Simulation summary

[r2SCAN+U] VP3O9 (Cc): calculated electronic band gap E_g in the nonpolar reference state = 1.63 eV
[r²SCAN] orthorhombic perovskite RbNbO3: calculated electronic band gap E_g in the nonpolar reference state = 1.86 eV
[r2SCAN+U] K2CoP4O12 (Cc, monoclinic): calculated electronic band gap E_g in the nonpolar reference state = 3.89 eV